{"formula": "niobium oxide dibromide", "sg": "C2", "xc": "r2SCAN+rVV10 and r2SCAN", "remark": "signs depend on the cell's orientation", "piezoelectric coefficient e34 [C m⁻²]": -0.12, "piezoelectric coefficient e36 [C m⁻²]": 0.03}
{"formula": "Zr2NiRuSb2", "sg": "I-42d", "xc": "r²SCAN", "remark": "signs depend on the cell's orientation", "piezoelectric coefficient e14 [C m⁻²]": 0.34, "piezoelectric coefficient e36 [C m⁻²]": 0.40}
{"formula": "Zn3MnS4", "sg": "P3m1", "xc": "r2SCAN and HSE06", "remark": "signs depend on the cell's orientation", "piezoelectric coefficient e15 [C m⁻²]": 0.12, "piezoelectric coefficient e22 [C m⁻²]": -0.02, "piezoelectric coefficient e31 [C m⁻²]": 0.13, "piezoelectric coefficient e33 [C m⁻²]": -0.17}
{"formula": "La3BeCrS7", "sg": "P63", "xc": "r2SCAN and HSE06", "remark": "signs depend on the cell's orientation", "piezoelectric coefficient e14 [C m⁻²]": -0.14, "piezoelectric coefficient e15 [C m⁻²]": 0.15, "piezoelectric coefficient e31 [C m⁻²]": 0.04, "piezoelectric coefficient e33 [C m⁻²]": -1.15}
{"formula": "niobium iron antimonide", "sg": "F-43m", "xc": "r²SCAN", "remark": "signs depend on the cell's orientation", "piezoelectric coefficient e14 [C m⁻²]": -2.09}
{"formula": "ZnBeSe2", "sg": "Pna21", "xc": "r²SCAN", "remark": "signs depend on the cell's orientation", "piezoelectric coefficient e15 [C m⁻²]": 0.00, "piezoelectric coefficient e24 [C m⁻²]": -0.01, "piezoelectric coefficient e31 [C m⁻²]": 0.00, "piezoelectric coefficient e32 [C m⁻²]": 0.00, "piezoelectric coefficient e33 [C m⁻²]": 0.13}
{"formula": "Ag3Ga3SiSe8", "sg": "P-4", "xc": "r2SCAN+rVV10 and r2SCAN", "remark": "signs depend on the cell's orientation", "piezoelectric coefficient e14 [C m⁻²]": 0.23, "piezoelectric coefficient e15 [C m⁻²]": -0.08, "piezoelectric coefficient e31 [C m⁻²]": 0.02, "piezoelectric coefficient e36 [C m⁻²]": 0.10}
{"formula": "ordered FeSe0.5S0.5", "sg": "P4mm", "xc": "r2SCAN+rVV10 and HSE06", "remark": "signs depend on the cell's orientation", "piezoelectric coefficient e15 [C m⁻²]": -0.03, "piezoelectric coefficient e31 [C m⁻²]": -0.10, "piezoelectric coefficient e33 [C m⁻²]": -0.01}
{"formula": "Mg2ScSbO6", "sg": "R3", "xc": "r²SCAN", "remark": "signs depend on the cell's orientation", "piezoelectric coefficient e11 [C m⁻²]": -0.08, "piezoelectric coefficient e14 [C m⁻²]": 0.03, "piezoelectric coefficient e15 [C m⁻²]": 0.19, "piezoelectric coefficient e22 [C m⁻²]": 0.17, "piezoelectric coefficient e31 [C m⁻²]": -0.33, "piezoelectric coefficient e33 [C m⁻²]": -0.03}
{"formula": "HoHSe", "sg": "P-6m2", "xc": "r²SCAN", "remark": "signs depend on the cell's orientation", "piezoelectric coefficient e22 [C m⁻²]": 0.32}
{"formula": "ordered Sr0.5Ca1.5Sn", "sg": "Pmc21", "xc": "r²SCAN", "remark": "signs depend on the cell's orientation", "piezoelectric coefficient e15 [C m⁻²]": 0.16, "piezoelectric coefficient e24 [C m⁻²]": -0.12, "piezoelectric coefficient e31 [C m⁻²]": 0.02, "piezoelectric coefficient e32 [C m⁻²]": -0.17, "piezoelectric coefficient e33 [C m⁻²]": 0.15}
{"formula": "NaHSO4·H2O", "sg": "Cc", "xc": "r²SCAN", "remark": "signs depend on the cell's orientation", "piezoelectric coefficient e11 [C m⁻²]": -0.10, "piezoelectric coefficient e12 [C m⁻²]": -0.07, "piezoelectric coefficient e13 [C m⁻²]": -0.14, "piezoelectric coefficient e15 [C m⁻²]": 0.04, "piezoelectric coefficient e24 [C m⁻²]": 0.04, "piezoelectric coefficient e26 [C m⁻²]": 0.03}